Simulation summary

At the DFT-r2SCAN level, Ca<sub>3</sub>Zn<sub>2</sub>In in Cmmm shows an ω<sub>p</sub> of 5.46 eV, a Fermi-surface rms average of v<sub>F</sub> of 7.39 ×10⁵ m/s, an electrical resistivity times electron MFP of 13.2 ×10⁻¹⁶ Ω m², a min. plasma freq. of 5.25 eV, a maximum plasma energy ħω_p of 5.57 eV and a ρ × λ (best axis) of 12.2 ×10⁻¹⁶ Ω m². According to r2SCAN+U shifted to the HSE06 gap, cubic perovskite RbUO<sub>3</sub> has a direct absorption edge (α = 10 μm⁻¹) of 4.96 eV, a linear absorption coefficient (direct transitions, 589 nm) of 0.00 per μm and a maximum theoretical PV efficiency for a 0.5-micrometer-thick absorber (direct absorption only) of 0.0 %. According to DFT-PBEsol, HfPd<sub>9</sub>Si<sub>2</sub> in P4/mmm has a volume per atom of 14.4 Å³ per atom. According to DFT-r2SCAN, AgZnPS<sub>4</sub> in Pna2<sub>1</sub> has an rms displacement of Ag along the a axis at 298 K of 0.161 Å, a r.m.s. amplitude of vibration of silver parallel to the b axis at 298 K of 0.166 Å, a root-mean-square displacement of silver along the c axis at 298 K of 0.140 Å, an rms displacement of Zn along the a axis at 298 K of 0.116 Å, a r.m.s. amplitude of vibration of zinc parallel to the b axis at 298 K of 0.119 Å and a root-mean-square displacement of zinc along the c axis at 298 K of 0.117 Å. According to PBEsol+D3(BJ), C20H8S2 in P21/c (at 4 GPa) has a calculated band-gap energy of 1.99 eV. At the r2SCAN+U level, AgFe<sub>3</sub>(SO<sub>4</sub>)<sub>2</sub>(OH)<sub>6</sub> in R-3m shows an avg. spin mag. moment per Fe (own + induced) of 5 Bohr magnetons. According to DFT-r2SCAN, CuAuSn<sub>3</sub> in P-1 has an occupation n_5p per Sn atom of 2.5 and a normalized first moment of the occupied Sn 5p projected density of states about E<sub>F</sub> of -3.48 eV. At the HSE06+D3(BJ) level, a neutral Se antisite on the W site (next to 6 S) in ordered W<sub>0.5</sub>Mo<sub>0.5</sub>S<sub>0.5</sub>Se<sub>1.5</sub> in P-6m2 (36 atoms/cell) shows a calculated HOMO-LUMO gap of 0.000 eV. At the DFT-r2SCAN level, Sr<sub>2</sub>ZnRhO<sub>6</sub> in I4/m shows a formation energy relative to the convex hull of 0.0 meV per atom, an E<sub>coh</sub> per atom of 4.66 eV per atom and a crystal density of 5.97 g/cm^3. At the DFT-r2SCAN level, Sc6Ir2Ga in Immm shows an imaginary part of the dielectric constant due to interband transitions at 3 eV of 12 and an imaginary part of the dielectric constant due to interband transitions at 5 eV of 8.9. At the an optimally tuned hybrid (PBE-based) level, ZnGeAsP in I2<sub>1</sub>2<sub>1</sub>2<sub>1</sub> shows an optimally tuned short-range exact-exchange fraction of 24.9 % and a WF spread Ω for the orbital used to tune the hybrid of 3.41 Å². At the r2SCAN + spin-orbit coupling level, mobile electrons in gittinsite (CaZrSi<sub>2</sub>O<sub>7</sub>) shows a maximum power factor per unit relaxation time (PF/τ) at 300 K of 8.7 ×10¹⁰ W/(m K² s), a maximum power factor per unit relaxation time (PF/τ) at 600 K of 13 ×10¹⁰ W/(m K² s) and a maximum power factor per unit relaxation time (PF/τ) at 900 K of 14 ×10¹⁰ W/(m K² s).